Within HSEsol, Pd4Au (space group Immm) (+1.5% biaxial strain in the (010) plane, other dimensions held) is found to have an electronic density of states near the Fermi level (within about 0.2 eV) of 0.936 states/eV per atom, a strain energy per atom of 7.741 meV/atom and an avg. in-plane stress (+ = tension) of 5.350 GPa.

Bi₄GaIn₃ (space group P-4m2) was studied in DFT-r2SCAN, where its electronic density of states near the Fermi level (within about 0.2 eV) equals 0.067 states/eV per atom.

Within DFT-PBEsol, LiZnSn (space group F-43m) is found to have an electronic density of states near the Fermi level (within about 0.2 eV) of 0.365 states/eV per atom, a mean Fermi speed of 11.45 10⁵ m/s, a Voigt–Reuss–Hill shear modulus of 10.73 GPa, an E_VRH of 29.75 GPa, an elastic stiffness constant C11 of 54.47 GPa and an elastic stiffness constant C12 of 37.92 GPa.

Within DFT-PBEsol, HgSrBaGe (space group F-43m) is found to have an electronic density of states near the Fermi level (within about 0.2 eV) of 0.097 states/eV per atom, a Voigt–Reuss–Hill shear modulus of 21.67 GPa, an E_VRH of 53.93 GPa, an elastic stiffness constant C11 of 61.23 GPa, an elastic stiffness constant C12 of 22.12 GPa and an elastic stiffness constant C44 of 23.20 GPa.

W₅Ti (space group P-3m1) was studied in DFT-PBEsol, where its electronic density of states near the Fermi level (within about 0.2 eV) equals 0.478 states/eV per atom, its isotropically averaged Drude plasma energy equals 6.396 eV, its ab-plane unscreened plasma frequency equals 6.583 eV, its ωp ∥ c equals 6.003 eV, its product of resistivity and electron mean free path, averaged over directions equals 9.664 10⁻¹⁶ Ω m² and its ρ0λ within the basal plane equals 9.324 10⁻¹⁶ Ω m².

Within AM05, Sc3Pt2Sn3 (space group P-62m) is found to have an electronic density of states near the Fermi level (within about 0.2 eV) of 0.480 states/eV per atom.

The (100) surface of AuAl (space group Pnma) (15.5 Å film) was studied in DFT (LDA), where its electronic density of states near the Fermi level (within about 0.2 eV) equals 0.284 states/eV per atom.

AlSc₂SiGe (space group Imm2) was studied in r²SCAN+SOC, where its electronic density of states near the Fermi level (within about 0.2 eV) equals 0.462 states/eV per atom.

CrB-type YSi (space group Cmcm) (+3% biaxial strain in the (100) plane, other dimensions held) was studied in DFT-HSE06, where its electronic density of states near the Fermi level (within about 0.2 eV) equals 0.442 states/eV per atom, its mean Fermi speed equals 5.451 10⁵ m/s, its strain energy per atom equals 25.71 meV/atom and its avg. in-plane stress (+ = tension) equals 5.876 GPa.

the Ag₃Ti₄ (110) surface (space group I4/mmm) (film 10.2 angstroms in thickness) was studied in DFT-r2SCAN, where its electronic density of states near the Fermi level (within about 0.2 eV) equals 1.167 states/eV per atom.

Within rSCAN, In₂AuTi₃ (space group P4/mmm) is found to have an electronic density of states near the Fermi level (within about 0.2 eV) of 0.864 states/eV per atom.

Within SCAN, SnSTe (space group P3m1) is found to have an electronic density of states near the Fermi level (within about 0.2 eV) of 0.266 states/eV per atom.